First-principles data

With r2SCAN+rVV10, we obtain for HfTa2O3(PO4)2F2 [Pc] a total spin moment per formula unit of 0.00 μB. Calculations on Be4HgSe5 [I-4] with r2SCAN+rVV10 yield a magnetic moment per formula unit of 0.00 μB. Calculations on CrAgP2S6 [P2/c] with LAK (remark: not the ground state) yield a net magnetic moment per formula unit of 3.0 μB. With PBEsol, we obtain for LiSi [I4_1/a] a magnetic moment of 0.00 μB/formula unit. Calculations on Al8Ag63Re [I4/mmm] with r2SCAN yield a net magnetic moment of 0.00 μB per formula unit. Calculations on Cr5Re [P2/m] with PBEsol (remark: doubtful: it relaxed to a cell whose proportions differ from the given one's by over 8%) yield a total spin moment of 0.04 μB/formula unit. Calculations on V2AlZn5 [C222] with BLYP (remark: another spin order may be lower) yield a magnetic moment of 4.62 μB per formula unit. Calculations on Rb3U2HfTe6 [C2/m] with r2SCAN+rVV10 yield a magnetic moment of 0.00 μB/formula unit. With r2SCAN+U, we obtain for Al3NiO6 [R3] (remark: the magnetic order is undecided) a net moment of 0.00 μB per formula unit. With AM05, we obtain for InNi5 [Cmmm] a net moment of 0.91 μB/formula unit. With PBEsol, we obtain for filled skutterudite Fe4NaSb12 (remark: other calculations of this phase find no net moment) a total spin moment of 2.96 μB per formula unit. With r2SCAN, we obtain for L12 SnPt3 [Pm-3m] a total spin moment per formula unit of 0.00 μB. Calculations on RhInNa2Cl6 [R3] with PBEsol (remark: another spin order may be lower) yield a magnetic moment of 2.0 μB/formula unit. Calculations on Pt2IrCa3Sr3 [P-6] with r2SCAN yield a total magnetic moment of 0.00 μB/formula unit. Calculations on BaCdInBi2 [I-4m2] with r2SCAN+rVV10 yield a net moment of 0.00 μB/formula unit. Calculations on SrAg2SiTe4 [I-42m] with HSEsol yield a magnetic moment of 0.00 μB per formula unit.